DFT results

r2SCAN+rVV10 predicts that IrBrCl6 (C2/c) has an electron effective mass of 20.00 electron masses.
r2SCAN+rVV10 gives RbCeCdS3 (Cmcm) an electron effective mass of 21.00 electron masses.
r²SCAN gives Fr₂(O₂)F₆ (P1) an electron effective mass of 9.40 electron masses.
HSE06+D3 gives C₄H₅BrClN₃ (P1̄) (+1.5% biaxial strain in the (001) plane) an electron effective mass of 3.35 electron masses.
r²SCAN gives KNaHfF₆ (P312) an electron effective mass of 0.63 electron masses.
r2SCAN+rVV10 gives BaYAgS₃ (C2/m) an electron effective mass of 0.47 electron masses.
r²SCAN gives Li₃TaO₄ (P2/c) an electron effective mass of 3.70 electron masses.
r²SCAN gives Rb2Y4Cu4S9 (C2/m) an electron effective mass of 0.74 electron masses.
r²SCAN gives CaVSeO₆ (P3̄1c) an electron effective mass of 6.40 electron masses.
r²SCAN predicts that K₂YBiSe₄ (P2/m) has an electron effective mass of 0.36 electron masses.
vdW-DF3-opt1 predicts that CsZnCoH₆ (P312) (at 3 GPa) has an electron effective mass of 0.83 electron masses.
HSE06 with spin-orbit coupling where it matters, over all directions gives orthorhombic AgInS₂ an electron effective mass of 0.17 electron masses.
vdW-DF predicts that CsRbCa₂H₆ (Fm3̄m) has an electron effective mass of 0.52 electron masses.
r2SCAN+rVV10 gives InSn₃Cl₇ (C2/m) an electron effective mass of 0.96 electron masses.
r2SCAN+rVV10 predicts that C₅H₁₃Cl₃N₂Zn (P2₁) has an electron effective mass of 1.20 electron masses.
r2SCAN+D3(BJ) predicts that AlAsSiS (P3m1) (-1% biaxial strain in the (0001) plane) has an electron effective mass of 0.52 electron masses.